YBi<sub>2</sub>O<sub>4</sub>I (space group #123) | r²SCAN | I NQCC (absolute value) 231 MHz | highest NQR transition frequency for I 69.4 MHz
InGaF<sub>4</sub> (space group #15) | r²SCAN | Ga NQCC (absolute value) 10.7 MHz | highest NQR transition frequency for Ga 5.56 MHz
La<sub>2</sub>MgMnSe<sub>5</sub> (space group #36) | r²SCAN | Mn NQCC (absolute value) 34.7 MHz | highest NQR transition frequency for Mn 10.4 MHz
BaCu<sub>2</sub>Ga (space group #194) | r²SCAN | Cu NQCC (absolute value) 33.6 MHz | highest NQR transition frequency for Cu 16.8 MHz | electric field gradient V<sub>zz</sub> at Ga 8.27 ×10²¹ V/m² | η<sub>Q</sub>(Ga) 0.00 | Ga NQCC (absolute value) 34.2 MHz | highest NQR transition frequency for Ga 17.1 MHz
Sc2FeRu2Rh3B2 (space group Pbam) | r²SCAN | B NQCC (absolute value) 0.371 MHz | highest NQR transition frequency for B 0.186 MHz
MgGeS<sub>3</sub> (space group #12) | r²SCAN+rVV10 | Ge NQCC (absolute value) 19.8 MHz | highest NQR transition frequency for Ge 3.10 MHz
LaMnGa<sub>4</sub> (space group #51) | r²SCAN | Mn NQCC (absolute value) 14.3 MHz | highest NQR transition frequency for Mn 3.80 MHz
CsEuBrCl<sub>2</sub> (space group #127) | r²SCAN+rVV10 | Eu NQCC (absolute value) 155 MHz | highest NQR transition frequency for Eu 46.5 MHz | electric field gradient V<sub>zz</sub> at Br 4.87 ×10²¹ V/m² | η<sub>Q</sub>(Br) 0.00 | Br NQCC (absolute value) 36.3 MHz | highest NQR transition frequency for Br 18.2 MHz
Ca<sub>2</sub>LaMgN (space group #123) | r²SCAN+rVV10 | La NQCC (absolute value) 185 MHz | highest NQR transition frequency for La 39.7 MHz | electric field gradient V<sub>zz</sub> at Mg 0.63 ×10²¹ V/m² | η<sub>Q</sub>(Mg) 0.00 | Mg NQCC (absolute value) 3.03 MHz | highest NQR transition frequency for Mg 0.908 MHz
Nb<sub>2</sub>PtGa (space group #47) | r²SCAN | Ga NQCC (absolute value) 30.6 MHz | highest NQR transition frequency for Ga 15.5 MHz
TaAlGe (space group #15) | r²SCAN | Al NQCC (absolute value) 6.33 MHz | highest NQR transition frequency for Al 1.77 MHz | electric field gradient V<sub>zz</sub> at Ge -13.0 ×10²¹ V/m² | η<sub>Q</sub>(Ge) 0.61 | Ge NQCC (absolute value) 61.4 MHz | highest NQR transition frequency for Ge 9.92 MHz
Zr3Pt3Zn2Al (space group Amm2) | r²SCAN | Al NQCC (absolute value) 0.862 MHz | highest NQR transition frequency for Al 0.253 MHz
ScVNi<sub>2</sub>Sn<sub>2</sub> (space group #31) | r²SCAN | V NQCC (absolute value) 2.40 MHz | highest NQR transition frequency for V 0.509 MHz
GdCuGe (space group #194) | r²SCAN | Cu NQCC (absolute value) 39.8 MHz | highest NQR transition frequency for Cu 19.9 MHz | electric field gradient V<sub>zz</sub> at Ge -0.41 ×10²¹ V/m² | η<sub>Q</sub>(Ge) 0.00 | Ge NQCC (absolute value) 1.93 MHz | highest NQR transition frequency for Ge 0.321 MHz
KSc(SeO<sub>3</sub>)<sub>2</sub> (space group #186) | r²SCAN | Sc NQCC (absolute value) 7.14 MHz | highest NQR transition frequency for Sc 1.53 MHz
PdPt4InGe (space group P4/mmm) | r²SCAN | In NQCC (absolute value) 35.6 MHz | highest NQR transition frequency for In 5.93 MHz | η<sub>Q</sub>(Ge) 0.00
Sc12Ni6Bi (space group Im-3) | r²SCAN | Ni NQCC (absolute value) 34.0 MHz | highest NQR transition frequency for Ni 19.1 MHz | electric field gradient V<sub>zz</sub> at Bi 0.00 ×10²¹ V/m²
Sr<sub>2</sub>Pd<sub>2</sub>Sn (space group #43) | r²SCAN | Pd NQCC (absolute value) 187 MHz | highest NQR transition frequency for Pd 51.6 MHz | electric field gradient V<sub>zz</sub> at Sn -3.70 ×10²¹ V/m² | η<sub>Q</sub>(Sn) 0.73
KSrFeAmO6 (space group F-43m) | r²SCAN+U | O NQCC (absolute value) 4.66 MHz | highest NQR transition frequency for O 1.31 MHz
Ta2Mn5AlB2 (space group P4/mbm) | r²SCAN | Al NQCC (absolute value) 0.831 MHz | highest NQR transition frequency for Al 0.249 MHz | electric field gradient V<sub>zz</sub> at B -0.53 ×10²¹ V/m² | η<sub>Q</sub>(B) 0.01 | B NQCC (absolute value) 0.516 MHz | highest NQR transition frequency for B 0.258 MHz
NaIn(TeO<sub>3</sub>)<sub>2</sub> (space group #61) | r²SCAN | In NQCC (absolute value) 60.4 MHz | highest NQR transition frequency for In 9.69 MHz
Ca4InN (space group Cmcm) | r²SCAN+rVV10 | N NQCC (absolute value) 0.818 MHz | highest NQR transition frequency for N 0.716 MHz
K2Zn2AsP (space group P-6m2) | r²SCAN+rVV10 | As NQCC (absolute value) 23.7 MHz | highest NQR transition frequency for As 11.9 MHz | electric field gradient V<sub>zz</sub> at P -2.74 ×10²¹ V/m² | η<sub>Q</sub>(P) 0.00
Na<sub>2</sub>LiCuF<sub>6</sub> (space group #14) | r²SCAN | Li NQCC (absolute value) 0.019 MHz | highest NQR transition frequency for Li 0.010 MHz | electric field gradient V<sub>zz</sub> at Cu -0.182 ×10²¹ V/m² | η<sub>Q</sub>(Cu) 0.47 | Cu NQCC (absolute value) 0.970 MHz | highest NQR transition frequency for Cu 0.503 MHz